When the magnesium mercury sulfide MgHg2S3 [Cm] (Cm order) is calculated with HSE06, the theoretical band gap is 1.43 eV.
We ran r2SCAN on the titanium platinum phosphide TiPtP [P-62m] and found that its unscreened plasma energy of free electrons is 2.61 eV, its least unscreened plasma energy over polarisations is 2.52 eV, its lowest plasmon is 21.25 eV, its sunlight absorbed by an opaque piece is 48 %, its daylight through a 10 nm film is 22 % and its width of hyperbolic range is 0.00 eV.